Calculations on K2AuAsI6 (#146) with r2SCAN+rVV10 yield an E above hull of 55 meV per atom, a cohesive energy of 2.46 eV atom⁻¹, a density ρ of 4.79 g/cm3 and an E_form (SOC) of -0.697 eV atom⁻¹. With r2SCAN+rVV10, we obtain for Rb2SrZn2Se4 (#12) an E above hull of 18 meV per atom, a cohesive energy of 3.37 eV atom⁻¹ and a density ρ of 4.50 g/cm3. When BaCaB2O5 (P21/c) is measured, the density is 3.759 g/cm³ (single crystal, calculated from X-ray cell, X-ray diffraction). Calculations on BaCaB2O5 (#14) with DFT (r2SCAN) yield an E above hull of 2 meV per atom, a cohesive energy of 6.45 eV atom⁻¹ and a density ρ of 3.74 g/cm3. With r2SCAN+U, we obtain for Tb2CuGe4O12 (P-1) (remark: 4f levels left out) an E above hull of 20 meV per atom, a density ρ of 5.68 g/cm3 and a net magnetic moment excluding 4f moments of 1 μB per formula unit. With r2SCAN+rVV10, we obtain for Rb2SrCdP2 (#26) an E above hull of 12 meV per atom, a cohesive energy of 2.70 eV atom⁻¹ and a density ρ of 4.25 g/cm3. With DFT (r2SCAN), we obtain for NaMgAlCl6 (#163) an E above hull of 25 meV per atom, a cohesive energy of 3.56 eV atom⁻¹ and a density ρ of 2.32 g/cm3. With r2SCAN+rVV10, we obtain for Tl2PuCl6 (#12) an E above hull of 0.0 meV per atom, a cohesive energy of 3.58 eV atom⁻¹, a density ρ of 5.49 g/cm3 and an E_form (SOC) of -1.742 eV atom⁻¹. In experiments on Sr3Al2N4 (orthorhombic), the density is 4.38 g/cm³ (single crystal, calculated from lattice parameters). Calculations on Sr3Al2N4 (#52) with DFT (r2SCAN) yield an E above hull of 0.0 meV per atom, a cohesive energy of 4.74 eV atom⁻¹ and a density ρ of 4.39 g/cm3. With r2SCAN+rVV10, we obtain for C21H14INO2S (#2) an E above hull of 280 meV per atom, a cohesive energy of 5.24 eV atom⁻¹, a density ρ of 1.75 g/cm3 and an E_form (SOC) of -0.003 eV atom⁻¹. With r2SCAN+rVV10, we obtain for C7H6N4NiS2 (#14) an E above hull of 245 meV per atom, a cohesive energy of 4.90 eV atom⁻¹ and a density ρ of 1.70 g/cm3. With r2SCAN+U, we obtain for BaV8O16 (#2) an E above hull of 5 meV per atom and a density ρ of 4.57 g/cm3. In experiments on Al0.50Y3(Si0.50Al0.50)S7 (alloy, hexagonal, P63), the density is 3.712 g/cm³ (single crystal, calculated from X-ray cell). With DFT (r2SCAN), we obtain for Y6Al2SiS14 (#143) an E above hull of 5 meV per atom, a cohesive energy of 5.34 eV atom⁻¹ and a density ρ of 3.66 g/cm3. With r2SCAN+rVV10, we obtain for NpH2Cl8 (#12) an E above hull of 22 meV per atom, a cohesive energy of 3.08 eV atom⁻¹, a density ρ of 3.14 g/cm3 and an E_form (SOC) of -1.269 eV atom⁻¹. Calculations on RbBiMgTe3 (#11) with r2SCAN+rVV10 yield an E above hull of 7 meV per atom, a cohesive energy of 2.94 eV atom⁻¹, a density ρ of 5.12 g/cm3 and an E_form (SOC) of -0.778 eV atom⁻¹. With r2SCAN+rVV10, we obtain for Na3PaGe2Se6 (#12) an E above hull of 19 meV per atom, a cohesive energy of 3.96 eV atom⁻¹, a density ρ of 5.20 g/cm3 and an E_form (SOC) of -1.085 eV atom⁻¹. With DFT (r2SCAN), we obtain for KTl(SeH)2 (#87) an E above hull of 12 meV per atom, a cohesive energy of 2.64 eV atom⁻¹, a density ρ of 4.79 g/cm3 and an E_form (SOC) of -0.503 eV atom⁻¹. With r2SCAN+rVV10, we obtain for CsNa3Pb4Cl12 (#204) an E above hull of 69 meV per atom, a cohesive energy of 3.31 eV atom⁻¹, a density ρ of 3.99 g/cm3 and an E_form (SOC) of -1.635 eV atom⁻¹. Calculations on Na3VO3Se (#161) with DFT (r2SCAN) yield an E above hull of 0.0 meV per atom, a cohesive energy of 4.44 eV atom⁻¹ and a density ρ of 3.09 g/cm3. With r2SCAN+U, we obtain for CdMoF6 (#148) an E above hull of 0.0 meV per atom and a density ρ of 4.53 g/cm3. With DFT (r2SCAN), we obtain for LiSi2As3 (#9) an E above hull of 32 meV per atom, a cohesive energy of 3.52 eV atom⁻¹ and a density ρ of 3.73 g/cm3. Calculations on Li5CrO4 (#10) with r2SCAN+U yield an E above hull of 46 meV per atom and a density ρ of 3.09 g/cm3. With r2SCAN+U, we obtain for KCr2SnO8 (#1) an E above hull of 97 meV per atom, a density ρ of 3.55 g/cm3 and an E_form (SOC) of -1.813 eV atom⁻¹. With DFT (r2SCAN), we obtain for RbPbSbO4 (#11) an E above hull of 140 meV per atom, a cohesive energy of 3.96 eV atom⁻¹, a density ρ of 5.24 g/cm3 and an E_form (SOC) of -1.419 eV atom⁻¹. Calculations on Ac3CoO6 (Cmc21) with r2SCAN+U yield an E above hull of 22 meV per atom, a density ρ of 7.97 g/cm3 and an E_form (SOC) of -3.094 eV atom⁻¹.